{"compound": "CsVI3", "space_group": "P6_3/mmc", "method": "HSE06 hybrid DFT", "remark": "not the ground state", "volume of the unit cell [Å³]": 415.5, "number of formula units Z": 2}
{"compound": "Ag2InGaSeTe3", "space_group": "P1", "method": "MS0", "volume of the unit cell (8 atoms) [Å³]": 242.9}